DFT results

DFT-r2SCAN predicts that MgPt in Pm-3m, cubic has a calculated E_gap with SO coupling of 0.00 eV.

DFT-r2SCAN gives Sc3PtN in Pm-3m, cubic a calculated E_gap with SO coupling of 0.00 eV.

DFT-HSE06 predicts that Pd2BiAs in P21/c, monoclinic has a calculated E_gap with SO coupling of 0.00 eV.

DFT-r2SCAN predicts that ZrIr7 in Fm-3m has a calculated E_gap with SO coupling of 0.00 eV.

r2SCAN+rVV10 gives Y6GaTe5 in C2/m a calculated E_gap with SO coupling of 0.00 eV.

DFT-r2SCAN gives Ba2AuGe in P21/m a calculated E_gap with SO coupling of 0.00 eV.

r2SCAN+rVV10 predicts that K2Np2PuS6 in C2/m, monoclinic has a calculated E_gap with SO coupling of 0.00 eV.

DFT-HSE06 gives LaYTeS in R3m a calculated E_gap with SO coupling of 0.00 eV.